We ran MACE-MPA-0 (machine-learned potential) on tetragonal NpAu₂Si₂ in I4/mmm and found that its unit cell volume (Z = 2) is 186.8 Å³.
We ran LDA on monoclinic SiSH₂ in Cm and found that its unit cell volume is 124.5 Å³, its number of formula units Z is 2 and its volume per atom is 15.57 Å³.
We ran PBEsol on monoclinic FeRu₂Ni₂Cu in C2 (remark: not the ground state) and found that its unit cell volume (12 atoms) is 139.5 Å³.
When rhombohedral B₂AsSb in R3m is calculated with optB88-vdW, the unit cell volume (hexagonal axes, Z = 3) is 195.6 Å³.
We ran MACE-MPA-0 (machine-learned potential) on gamma-TiFeH₂ in Cmmm and found that its unit cell volume is 118.6 Å³ and its number of formula units Z is 4.
When hexagonal CsMo₂₀Sb₈P₁₆ in P6̄m2 is calculated with PBEsol, the unit cell volume is 845.1 Å³ and the number of atoms in the cell is 45.
We ran r2SCAN on ZrHg3 in Pm-3m and found that its unit cell volume is 85.68 Å³ and its number of atoms in the cell is 4.
We ran PBE on ZrTiNb in P3m1 and found that its unit cell volume (Z = 1) is 58.41 Å³.
When MoZrTiN3 in I4mm is calculated with SevenNet-0 (machine-learned potential), the unit cell volume is 128.9 Å³, the number of formula units Z is 2 and the volume per atom is 10.74 Å³.
We ran r²SCAN+D3(BJ)-ATM on HfZrVN3 in P3m1 (remark: doubtful) and found that its unit cell volume (Z = 1) is 64.46 Å³.
When orthorhombic IrIn₆Bi₂ in Amm2 is calculated with r²SCAN+rVV10, the unit cell volume is 456.3 Å³, the number of atoms in the cell is 18 and the volume per atom is 25.35 Å³.
We ran r²SCAN+rVV10 on monoclinic RaDyAgS₃ in C2/m and found that its unit cell volume is 604.8 Å³ and its number of formula units Z is 4.
We ran PBEsol on AcRuCoO6 in P-31c and found that its unit cell volume (Z = 2) is 231.3 Å³ and its volume per atom is 12.85 Å³.
We ran PBEsol on HfTi2Al2 in P4/mbm and found that its unit cell volume is 172.4 Å³, its number of atoms in the cell is 10 and its volume per atom is 17.24 Å³.
When rhombohedral InAlAs₂ in R3m is calculated with r2SCAN, the unit cell volume (hexagonal axes, 12 atoms) is 306.1 Å³ and the volume per atom is 25.51 Å³.
We ran CHGNet 0.3.0 (machine-learned potential) on rhombohedral Ba₃Au₂ in R3̄ and found that its unit cell volume (hexagonal axes) is 1775 Å³, its number of formula units Z is 9 and its volume per atom is 39.45 Å³.